Computed values

## NaMgFe(SO4)3 (space group R-3)
r2SCAN+U results
mean Bader charge (Na): 0.91 e
mean Bader charge (Mg): 1.80 e
mean Bader charge (Fe): 2.09 e
mean Bader charge (S): 4.15 e
mean Bader charge (O): -1.44 e

## Cs6RaCl8 (space group Fm-3m, No. 225)
r2SCAN+rVV10 results
mean Bader charge (Cs): 0.86 e
mean Bader charge (Ra): 1.62 e
mean Bader charge (Cl): -0.85 e

## La2Ni4SnSb3 (space group P-4m2, No. 115)
r2SCAN meta-GGA results
mean Bader charge (La): 1.53 e
mean Bader charge (Ni): -0.44 e
mean Bader charge (Sn): 0.01 e
mean Bader charge (Sb): -0.43 e

## CsRb2BO3 (space group Pmmn, No. 59)
r2SCAN meta-GGA results
mean Bader charge (Cs): 0.84 e
mean Bader charge (Rb): 0.83 e
mean Bader charge (B): 2.37 e
mean Bader charge (O): -1.62 e

## Cs8SI3Cl3 (space group R-3m)
r2SCAN+rVV10 results
mean Bader charge (Cs): 0.81 e
mean Bader charge (S): -1.46 e
mean Bader charge (I): -0.82 e
mean Bader charge (Cl): -0.86 e

## FeRhIrAl (space group F-43m)
r2SCAN meta-GGA results
mean Bader charge (Fe): 0.81 e
mean Bader charge (Rh): -1.06 e
mean Bader charge (Ir): -1.88 e
mean Bader charge (Al): 2.13 e

## BaPd2Bi2 (space group P4/nmm, No. 129)
r2SCAN+rVV10 results
mean Bader charge (Ba): 1.29 e
mean Bader charge (Pd): -0.62 e
mean Bader charge (Bi): -0.03 e

## Li2Ag2Al (space group C2/m, No. 12)
r2SCAN meta-GGA results
mean Bader charge (Li): 0.85 e
mean Bader charge (Ag): -1.17 e
mean Bader charge (Al): 0.65 e

## SrTaRh2 (space group P4/mmm, No. 123)
r2SCAN meta-GGA results
mean Bader charge (Sr): 1.20 e
mean Bader charge (Ta): 1.46 e
mean Bader charge (Rh): -1.33 e

## Sb3Se4 (space group C2/m)
r2SCAN+rVV10 results
mean Bader charge (Sb): 0.88 e
mean Bader charge (Se): -0.66 e

## SmNi2As2 (space group P4/nmm, No. 129)
r2SCAN meta-GGA results
mean Bader charge (Sm): 1.62 e
mean Bader charge (Ni): -0.18 e
mean Bader charge (As): -0.64 e

## Cu6InGe (space group Pmm2, No. 25)
r2SCAN meta-GGA results
mean Bader charge (Cu): -0.04 e
mean Bader charge (In): 0.36 e
mean Bader charge (Ge): -0.10 e

## Li2CaIn (space group Fm-3m, No. 225)
r2SCAN meta-GGA results
mean Bader charge (Li): 0.83 e
mean Bader charge (Ca): 1.24 e
mean Bader charge (In): -2.91 e

## HfNb2Be9 (space group R-3m, No. 166)
r2SCAN meta-GGA results
mean Bader charge (Hf): 1.28 e
mean Bader charge (Nb): 0.33 e
mean Bader charge (Be): -0.22 e

## Cs2Rb2TeSe (space group P4mm, No. 99)
r2SCAN+rVV10 results
mean Bader charge (Cs): 0.73 e
mean Bader charge (Rb): 0.76 e
mean Bader charge (Te): -1.48 e
mean Bader charge (Se): -1.51 e

## La2Mg17 (space group P63/mmc)
r2SCAN meta-GGA results
mean Bader charge (La): 1.13 e

## C17H13NO4 (space group P2_1, No. 4)
r2SCAN+rVV10 results
mean Bader charge (C): 0.24 e
mean Bader charge (H): 0.17 e
mean Bader charge (O): -1.25 e
mean Bader charge (N): -1.39 e

## Ca3Nd2UN6 (space group C2/m)
r2SCAN meta-GGA results
mean Bader charge (Ca): 1.46 e
mean Bader charge (Nd): 1.87 e
mean Bader charge (U): 2.44 e
mean Bader charge (N): -1.76 e

## Rb3La2YO6 (space group C2/m, No. 12)
r2SCAN meta-GGA results
mean Bader charge (Rb): 0.80 e
mean Bader charge (La): 2.05 e
mean Bader charge (Y): 2.17 e
mean Bader charge (O): -1.45 e

## NaPuBe2H8 (space group P-3, No. 147)
r2SCAN meta-GGA results
mean Bader charge (Na): 0.87 e
mean Bader charge (Pu): 1.85 e
mean Bader charge (Be): 1.62 e
mean Bader charge (H): -0.74 e

## MnNi2Rh (space group P4/mmm, No. 123)
r2SCAN meta-GGA results
mean Bader charge (Mn): 0.78 e
mean Bader charge (Ni): -0.09 e
mean Bader charge (Rh): -0.60 e

## CsK2SbF6 (space group R3)
r2SCAN meta-GGA results
mean Bader charge (Cs): 0.92 e
mean Bader charge (K): 0.89 e
mean Bader charge (Sb): 2.20 e
mean Bader charge (F): -0.82 e

## Ce2Cr2Si2C (space group C2/m, No. 12)
r2SCAN meta-GGA results
mean Bader charge (Ce): 1.48 e
mean Bader charge (Cr): 0.60 e
mean Bader charge (Si): -1.24 e
mean Bader charge (C): -1.67 e

## Sr2ScZn3Sn4 (space group P-4m2, No. 115)
r2SCAN meta-GGA results
mean Bader charge (Sr): 1.40 e
mean Bader charge (Sc): 1.42 e
mean Bader charge (Zn): -0.18 e
mean Bader charge (Sn): -0.92 e

## SrLaCuGaO5 (space group Cm)
r2SCAN+U results
mean Bader charge (Sr): 1.61 e
mean Bader charge (La): 2.16 e
mean Bader charge (Cu): 1.14 e
mean Bader charge (Ga): 1.86 e
mean Bader charge (O): -1.35 e

## NaTlPuBr6 (space group P-31c, No. 163)
r2SCAN+U results
mean Bader charge (Na): 0.88 e
mean Bader charge (Tl): 0.75 e
mean Bader charge (Pu): 2.12 e
mean Bader charge (Br): -0.62 e

## KLi2VS4 (space group Ama2, No. 40)
r2SCAN+rVV10 results
mean Bader charge (K): 0.88 e
mean Bader charge (Li): 0.88 e
mean Bader charge (V): 1.58 e
mean Bader charge (S): -1.05 e

## Pd3Cu4Au2 (space group C2/m, No. 12)
r2SCAN meta-GGA results
mean Bader charge (Pd): -0.16 e
mean Bader charge (Cu): 0.30 e
mean Bader charge (Au): -0.37 e

## C11H9N3O2S (space group P21)
r2SCAN+rVV10 results
mean Bader charge (C): 0.07 e
mean Bader charge (H): 0.14 e
mean Bader charge (O): -0.51 e
mean Bader charge (N): -0.43 e
mean Bader charge (S): 0.27 e

## Hf8In (space group I4/mmm, No. 139)
r2SCAN meta-GGA results
mean Bader charge (Hf): 0.19 e
mean Bader charge (In): -1.35 e

## Hg2Ta2O7 (space group Fd-3m, No. 227)
r2SCAN meta-GGA results
mean Bader charge (Hg): 1.15 e
mean Bader charge (Ta): 3.08 e
mean Bader charge (O): -1.21 e

## Sc5Pt2 (space group Ibam, No. 72)
r2SCAN meta-GGA results
mean Bader charge (Sc): 1.41 e
mean Bader charge (Pt): -3.53 e